Calculated properties

We ran r2SCAN+D4 on RbZn2BO3Cl2 in R32 and found that its lowest zone-center optical phonon frequency (negative if imaginary) is 36.85 cm⁻¹, its average high-frequency dielectric constant is 2.404, its static refractive index n(0) averaged over directions is 1.550 and its ne − no is -0.005.
When BPd2 in Pnnm, no. 58 (+2% uniaxial strain along [001]) is calculated with r²SCAN, the lowest zone-center optical phonon frequency (negative if imaginary) is 93.27 cm⁻¹.
When AlAs2Bi3Ga4 in Imm2, no. 44 is calculated with GGA-PBEsol (remark: metallic, and in good metals electrons carry most of the heat; the lattice part leaves out scattering by electrons, so may be too high), the lowest zone-center optical phonon frequency (negative if imaginary) is 31.86 cm⁻¹, the directionally averaged lattice thermal conductivity κL at 300 K is 6.976 W m⁻¹ K⁻¹ and the direction-averaged lattice contribution to the thermal conductivity at 300 K with every element isotopically pure is 7.007 W m⁻¹ K⁻¹.
We ran GGA-PBEsol on Cu2FePt in P4mm, no. 99 and found that its lowest zone-center optical phonon frequency (negative if imaginary) is 111.1 cm⁻¹.
We ran HISS on Al5P2AsN2 in I-4m2 and found that its lowest zone-center optical phonon frequency (negative if imaginary) is 90.49 cm⁻¹.
We ran HSE on TaNbMo6 in P4/mmm (+2% biaxial strain in the (100) plane) and found that its lowest zone-center optical phonon frequency (negative if imaginary) is 115.8 cm⁻¹.
We ran GGA-PBEsol on AgCr4NiTe8 in F-43m, no. 216 and found that its lowest zone-center optical phonon frequency (negative if imaginary) is 61.15 cm⁻¹.
When In4GaP3Sb2 in R3m is calculated with PET-OMAD-S (machine-learned potential), the lowest zone-center optical phonon frequency (negative if imaginary) is 26.67 cm⁻¹.
When AsMgPt5 in P4/mmm, no. 123 is calculated with HSE, the lowest zone-center optical phonon frequency (negative if imaginary) is 75.08 cm⁻¹.
When IrGe2 in Pnnm is calculated with r²SCAN, the lowest zone-center optical phonon frequency (negative if imaginary) is 65.39 cm⁻¹.
When Sr3Al2As4 in C2/c (at 1.5 GPa) is calculated with r²SCAN, the lowest zone-center optical phonon frequency (negative if imaginary) is 59.64 cm⁻¹, the average high-frequency dielectric constant is 8.032 and the static refractive index n(0) averaged over directions is 2.834.
We ran GGA-PBEsol on In2Al2As3Sb in R3m (+2% uniaxial strain along [1-100]) and found that its lowest zone-center optical phonon frequency (negative if imaginary) is 28.77 cm⁻¹.
When OS2Sc6Se6 in Imm2, no. 44 is calculated with SevenNet-0 (machine-learned potential), the lowest zone-center optical phonon frequency (negative if imaginary) is 51.15 cm⁻¹.
When As4Ga3In2Sb in Cm, no. 8 is calculated with GGA-PBEsol, the lowest zone-center optical phonon frequency (negative if imaginary) is 46.78 cm⁻¹.
We ran HSE on AlCuIrZn in I-4m2, no. 119 (on the lattice of IrCuZnGa) and found that its lowest zone-center optical phonon frequency (negative if imaginary) is 93.79 cm⁻¹.
When Co4Pd in Immm, no. 71 is calculated with EAM (force field), the lowest zone-center optical phonon frequency (negative if imaginary) is 92.66 cm⁻¹.
When Hf2N6Ti3Zr in C2/m, no. 12 (at 3 GPa) is calculated with PET-OMat-S (machine-learned potential), the lowest zone-center optical phonon frequency (negative if imaginary) is 88.35 cm⁻¹.
We ran r2SCAN+D4 on cadmium gallium oxide in P-42m, no. 111 (-1.2% biaxial strain in the (001) plane) and found that its lowest zone-center optical phonon frequency (negative if imaginary) is 83.38 cm⁻¹, its average high-frequency dielectric constant is 3.572, its static refractive index n(0) averaged over directions is 1.890 and its ne − no is 0.001.
When GeSi6Sn in Pmm2, no. 25 (+3% shear strain between [010] and [001]) is calculated with GGA-PBEsol, the lowest zone-center optical phonon frequency (negative if imaginary) is 68.16 cm⁻¹.
We ran DFT-LDA on CuLiSc2Se4 in I-42m, no. 121 and found that its lowest zone-center optical phonon frequency (negative if imaginary) is 49.60 cm⁻¹.
When HfZr2Zn3 in P4/mmm is calculated with HSE, the lowest zone-center optical phonon frequency (negative if imaginary) is 87.18 cm⁻¹.
We ran GGA-PBEsol on LaLu2NO2 in P-3m1, no. 164 and found that its lowest zone-center optical phonon frequency (negative if imaginary) is 97.43 cm⁻¹, its phonon resistivity ρph perpendicular to c at T = 300 K is 11.32 micro-ohm cm, its c-axis resistivity due to electron-phonon scattering at 300 K is 18.94 micro-ohm cm, its λ is 0.178 and its electronic mean free path at T = 300 K is 19.67 nm.
We ran HSE on Ag5Cd in F-43m, no. 216 and found that its lowest zone-center optical phonon frequency (negative if imaginary) is -38.23 cm⁻¹.
When NbCo2 in Immm is calculated with PET-OMat-S (machine-learned potential), the lowest zone-center optical phonon frequency (negative if imaginary) is 145.0 cm⁻¹.
When Al7AsInN5P2 in Pm, no. 6 (-1% uniaxial strain along [010]) is calculated with GGA-PBEsol, the lowest zone-center optical phonon frequency (negative if imaginary) is 67.33 cm⁻¹.
We ran r²SCAN on AlGa5N2Sb4 in P3m1, no. 156 and found that its lowest zone-center optical phonon frequency (negative if imaginary) is -72.22 cm⁻¹.
When HfIn4O8 in C2/m, no. 12 is calculated with HSE, the lowest zone-center optical phonon frequency (negative if imaginary) is 66.11 cm⁻¹.
When InMg3Pd3 in R-3m, no. 166 is calculated with GGA-PBEsol, the lowest zone-center optical phonon frequency (negative if imaginary) is 56.79 cm⁻¹, the phonon resistivity ρph perpendicular to c at T = 300 K is 13.39 micro-ohm cm, the c-axis resistivity due to electron-phonon scattering at 300 K is 11.08 micro-ohm cm, the λ is 0.344 and the electronic mean free path at T = 300 K is 12.25 nm.
We ran r²SCAN on Li5HF4 in R-3m (+2% biaxial strain in the (0001) plane) and found that its lowest zone-center optical phonon frequency (negative if imaginary) is 110.7 cm⁻¹, its average high-frequency dielectric constant is 2.224, its static refractive index n(0) averaged over directions is 1.491 and its ne − no is -0.043.
We ran MACE-MPA-0 (machine-learned potential) on Sc2MgSi2 in P4/mbm and found that its lowest zone-center optical phonon frequency (negative if imaginary) is 135.1 cm⁻¹.
We ran GGA-PBEsol on In4GaAsBi4 in Imm2 and found that its lowest zone-center optical phonon frequency (negative if imaginary) is 18.45 cm⁻¹.
We ran GGA-PBEsol on AlCuRh2 in Fm-3m, no. 225 and found that its lowest zone-center optical phonon frequency (negative if imaginary) is 182.1 cm⁻¹.